First-principles data

## GaInZnO4 (space group R3m, no. 160), interstitial Si (Si_i)
HSE results
remark: further charges may be stable
(2+/+) level relative to the valence band maximum: 2.92 eV
(2+/+) level's depth below the conduction band minimum: 0.11 eV
(+/0) level relative to the valence band maximum: 3.00 eV
(+/0) level's depth below the conduction band minimum: 0.03 eV

## Al2PtTi (space group P4/mmm, no. 123)
GGA-PBEsol results
frequency of the lowest Γ-point optical mode (negative values denote imaginary frequencies): 123.5 1/cm
phonon-induced electrical resistivity parallel to the basal plane at 300 K: 25.75 uOhm cm
e-ph resistivity at 300 K (I ∥ c): 20.03 uOhm cm
electron-phonon coupling parameter: 0.292
mean free path l_e of conduction electrons at 300 K: 13.73 nm

## a-Fe89Ta11
r²SCAN results
remark: a learned potential made the glass
mass density ρ_m: 9.107 g/cm3
mean coordination number: 12.689
bond length averaged over all bonds: 2.626 angstrom
formation energy per atom: 0.120 eV atom⁻¹

## PtNbTiHf (space group P4mm, no. 99)
r²SCAN results
bandwidth of hyperbolic dispersion: 0.00 eV
average interband ε₂ between 800 and 2500 nm: 48

## Pd7Sc4Ge6 (space group Im-3m, no. 229)
r²SCAN results
partial DOS of Sc 3d states at E_F per eV and Sc atom: 0.86
partial DOS of Pd 4d states at E_F per eV and Pd atom: 0.37
partial DOS of Ge 4s states at E_F per eV and Ge atom: 0.056
partial DOS of Ge 4p states at E_F per eV and Ge atom: 0.42

## Al6Hf2Si (space group C2/m, no. 12)
r²SCAN results
ρλ along the worst axis: 20.1 ×10⁻¹⁶ Ω m²

## Co2Zr2Sc (space group P4/mbm, no. 127)
r²SCAN results
unscreened Drude ħω_p: 2.31 eV
smallest principal Drude plasma energy ħω_p: 1.98 eV
lowest plasmon frequency: 16.04 eV
plasmonic FOM (−Re ε/Im ε) at 633 nm: 0.05
total solar absorptance of an opaque surface: 41 %
daylight transmission at 10 nm thickness: 20 %

## Ce2KS6 (space group Immm, no. 71)
r2SCAN+rVV10 results
Fermi-level density of states: 0.52 per eV per atom

## Al3Ba2Ge (space group Pmm2, no. 25)
r²SCAN results
Drude plasma frequency: 2.43 eV
rms electron group velocity at E_F: 3.69 ×10⁵ m/s
interconnect figure of merit ρλ: 31.6 ×10⁻¹⁶ Ω m²
smallest intraband plasma frequency: 2.20 eV
ω_p,max: 2.54 eV
resistivity–mean free path product along the best axis: 28.8 ×10⁻¹⁶ Ω m²

## GaAu4Ge (space group P2/m, no. 10)
r²SCAN results
ρλ along the worst axis: 15.3 ×10⁻¹⁶ Ω m²

## β-Ga2O3, P diffusing interstitially, 3+ charge state
RPA+ on HSE06's orbitals results
remark: this method missed its lab check
E_m along [0 1 0]: 1.94 eV

## TcCs3F7 (space group P4/mbm, no. 127)
r²SCAN results
energy above hull (E_hull): 0.0 meV/atom
cohesive energy: 4.19 eV atom⁻¹
mass per unit volume: 4.59 g/cm3